{"compound": "SmRu2Si2", "space_group": "P21/m", "method": "r²SCAN", "unit cell volume (10 atoms) [Å³]": 167.3, "volume per atom [Å³]": 16.73}
{"compound": "CuS3ScTl", "space_group": "P2_1/m, monoclinic", "method": "r²SCAN", "unit cell volume (Z = 2) [Å³]": 271.6}
{"compound": "AlGa3N4", "space_group": "Pc", "method": "GGA-PBE", "unit cell volume (16 atoms) [Å³]": 183.6, "volume per atom [Å³]": 11.48}
{"compound": "BaHPtSb", "space_group": "P3m1, trigonal", "method": "r²SCAN+rVV10", "unit cell volume [Å³]": 90.68, "number of formula units Z": 1}
{"compound": "Ge4Si3Sn", "space_group": "Pmm2, orthorhombic", "method": "r²SCAN", "unit cell volume [Å³]": 183.4, "number of formula units Z": 1}
{"compound": "trigonal C5V6", "method": "r²SCAN", "unit cell volume [Å³]": 320.1, "number of atoms in the cell": 33}
{"compound": "Ge2NiPd2W", "space_group": "P-4m2, tetragonal", "method": "r²SCAN", "unit cell volume (6 atoms) [Å³]": 89.39}
{"compound": "CsNO3", "space_group": "Pmmn, orthorhombic", "method": "SOGGA", "unit cell volume (Z = 2) [Å³]": 171.5}
{"compound": "AlBaGa3O7", "space_group": "P6_3, hexagonal", "method": "HSE", "unit cell volume (Z = 2) [Å³]": 298.0}
{"compound": "2H-I2Pb", "method": "rev-vdW-DF2", "unit cell volume (3 atoms) [Å³]": 127.2}
{"compound": "fct FePt", "method": "optB86b-vdW", "unit cell volume [Å³]": 27.32, "number of formula units Z": 1}
{"compound": "Hf4O", "space_group": "Fdd2, orthorhombic", "method": "r²SCAN", "unit cell volume [Å³]": 730.3, "number of formula units Z": 8}
{"compound": "InSiTe3", "space_group": "C2/m, monoclinic", "method": "r²SCAN+D3(BJ)", "unit cell volume [Å³]": 632.5, "number of atoms in the cell": 20}
{"compound": "SSeZn2", "space_group": "Ima2, orthorhombic", "method": "PET-OMAD-S (machine-learned potential)", "unit cell volume [Å³]": 663.9, "number of atoms in the cell": 32}
{"compound": "V2Mo3", "space_group": "R-3m", "method": "MS1", "unit cell volume (hexagonal axes, Z = 3) [Å³]": 219.0, "volume per atom [Å³]": 14.60}
{"compound": "Cs5F2H3", "space_group": "C2/m, monoclinic", "method": "PET-MAD-S 1.6 (machine-learned potential)", "unit cell volume (Z = 2) [Å³]": 594.4}